{"compound": "LaY4Se6", "space_group": "Cmcm, #63", "method": "r2SCAN+rVV10", "occupation n_5d per La atom": 1.8, "occupation n_4f per La atom": 0.2, "barycentre of the filled part of the La 4f band referenced to the Fermi energy [eV]": -2.83, "occupation n_4d per Y atom": 2.1, "occupation n_4p per Se atom": 4.6, "barycentre of the filled part of the Se 4p band referenced to the Fermi energy [eV]": -4.55}
{"compound": "La3Al5O12", "space_group": "Ia-3d, #230", "method": "r²SCAN", "pressure shift rate of the highest-frequency vibrational mode [cm-1/GPa]": 4.7, "−d ln ω_max/d ln V": 1.01, "γ_min for phonon modes with ω ≥ 50 cm-1": 0.4, "K [GPa]": 172}
{"compound": "AgIn4Ga", "space_group": "I4/mcm, #140", "method": "r²SCAN", "Re(ε) at 633 nm": -37, "imaginary part of the dielectric function at 633 nm": 24}
{"compound": "K3AmF7", "space_group": "Cm", "method": "r²SCAN", "magnetic moment on the americium atom [μ_B]": 4.53}
{"compound": "Tl2Au4S3", "space_group": "Pmmn", "method": "r²SCAN", "elastic shear modulus [GPa]": 9.7, "Young's modulus [GPa]": 26.0, "Poisson ratio": 0.34, "density ρ [g/cc]": 9.69, "modulus of hydrostatic compression [GPa]": 26.5, "universal anisotropy": 0.64}
{"compound": "Ti2RhZn", "space_group": "Fm-3m, #225", "method": "r²SCAN", "ΔEf [eV/atom]": -0.45}
{"compound": "W3PdB3", "space_group": "Cmcm, #63", "method": "r²SCAN", "Re(ε) at 633 nm": 5.8, "imaginary part of the dielectric function at 633 nm": 25}
{"compound": "RbCuHfSe3", "space_group": "Cmcm, #63", "method": "r²SCAN", "net magnetic moment μ [μ_B/atom]": 0.00}
{"compound": "AuTa2S4", "space_group": "Imm2", "method": "r²SCAN", "visible light transmittance of a 10 nm film [%]": 57, "bandwidth of hyperbolic dispersion [eV]": 0.05, "mean interband ε″ (800–2500 nm)": 0.15}
{"compound": "WMo2Se4S2", "space_group": "P3m1, #156", "system": "negative charge carriers (e⁻)", "method": "HSE06 with spin–orbit coupling", "Seebeck coefficient S at T = 300 K and doping concentration 1e+18 cm⁻³ [μV K⁻¹]": -444, "Seebeck coefficient S at T = 300 K and doping concentration 1e+19 cm⁻³ [μV K⁻¹]": -249, "Seebeck coefficient S at T = 300 K and doping concentration 1e+20 cm⁻³ [μV K⁻¹]": -72, "Seebeck coefficient S at T = 300 K and doping concentration 1e+21 cm⁻³ [μV K⁻¹]": -38}
{"compound": "HfSnS4", "space_group": "P3m1, #156", "system": "+1.5% biaxial strain parallel to (0001), zero out-of-plane strain", "method": "evGW0@r2SCAN", "calculated Eg [eV]": 2.32}
{"compound": "GaAlN2", "space_group": "P3m1", "system": "Si on Ga's site", "method": "r2SCAN with HSE06 band edges", "(0/+) defect level above the top of the valence band [eV]": 4.17, "(0/+) defect level below the bottom of the conduction band [eV]": 0.04}
{"compound": "Al3InSi2S2", "space_group": "C2", "method": "PET-MAD-S 1.6 (machine-learned potential)", "modulus of rigidity (Hill average) [GPa]": 29.65, "Hill Young's modulus EH [GPa]": 77.23, "highest Gamma-point phonon wavenumber of the calculated cell [cm⁻¹]": 471.9, "ΔE_mix vs. I-42d Al2SiS and I-42d In2SiS [meV/atom]": 1.298, "VRH Poisson's ratio": 0.302, "longitudinal wave velocity of the polycrystalline aggregate [km s⁻¹]": 6.036}
{"compound": "VSn2Se6", "space_group": "C2/m", "system": "+1% uniaxial strain along [010]", "method": "rev-vdW-DF2", "DOS within ~0.2 eV of EF [states/eV per atom]": 0.557, "electron spin polarization in an energy window around EF [%]": 48.28, "highest spin moment of any atom [μ_B]": 0.886, "strain energy Es [meV/atom]": 0.488, "σ_uniaxial (tensile > 0) [GPa]": 0.624}
{"compound": "Zr2Mn", "space_group": "C2/m, #12", "method": "r²SCAN", "Drude plasma energy ħΩ_p [eV]": 2.33, "RMS Fermi velocity [×10⁵ m/s]": 2.17, "ρλ [×10⁻¹⁶ Ω m²]": 21.6, "ħω_p,min [eV]": 1.45, "largest principal value of ωp [eV]": 3.36, "ρ × λ (best axis) [×10⁻¹⁶ Ω m²]": 11.4}
{"compound": "BaBiF7", "space_group": "Pa-3, #205", "method": "r²SCAN", "square root of the per-axis mean-square displacement (MSD) of Ba at 0 K [angstrom]": 0.040, "square root of the per-axis mean-square displacement (MSD) of Bi at 0 K [angstrom]": 0.031, "square root of the per-axis mean-square displacement (MSD) of F at 0 K [angstrom]": 0.067}
{"compound": "ScAlTeO6", "space_group": "P-31c, #163", "system": "Te-site vacancy (VTe)", "method": "r2SCAN with HSE06 band edges", "remark": "further charges may be stable", "(4-/2-) defect level above the top of the valence band [eV]": 3.00, "(4-/2-) defect level below the bottom of the conduction band [eV]": 2.29, "(5-/4-) defect level above the top of the valence band [eV]": 3.47, "(5-/4-) defect level below the bottom of the conduction band [eV]": 1.83, "(6-/5-) defect level above the top of the valence band [eV]": 3.66, "(6-/5-) defect level below the bottom of the conduction band [eV]": 1.63}
{"compound": "KNaZnP2O7", "space_group": "P21/c, #14", "system": "T/K = 300", "method": "r²SCAN", "frequency at which the normalised accumulated lattice thermal conductivity reaches 50% [cm⁻¹]": 45, "frequency at which the normalised accumulated lattice thermal conductivity reaches 90% [cm⁻¹]": 202}
{"compound": "Cu2InSe3", "space_group": "Cc", "method": "HSE06+D3", "net magnetic moment μ [μ_B/atom]": 0.00}
{"compound": "TbDyCl3", "space_group": "C2/m", "method": "r2SCAN+rVV10", "m*_DOS (electrons) [mₑ]": 2.8, "effective DOS Nc (T = 300 K) [cm^-3]": 1.2e+20, "energy difference between the first and second conduction bands [eV]": 0.11, "mh [mₑ]": 2.5, "DOS effective mass m*_DOS (holes) [mₑ]": 5.5, "effective valence band density of states (300 K) [cm^-3]": 3.3e+20}
{"compound": "HfMoO4", "space_group": "I41/amd, #141", "method": "r2SCAN+U", "remark": "has imaginary modes; without LO-TO splitting", "ω_max(Γ) [cm⁻¹]": 699}
{"compound": "La3CuAl3", "space_group": "C2/m, #12", "method": "r²SCAN", "Re(ε) at 633 nm": -2.8, "imaginary part of the dielectric function at 633 nm": 25}
{"compound": "Sc5MgIr6", "space_group": "Immm, #71", "method": "r²SCAN", "Sc-3d N(EF) per eV per Sc atom": 0.22, "Ir-5d N(EF) per eV per Ir atom": 0.14}
{"compound": "Nb2FeB2", "space_group": "P4/mbm, #127", "method": "r²SCAN", "elastic shear modulus [GPa]": 169, "Young's modulus [GPa]": 414}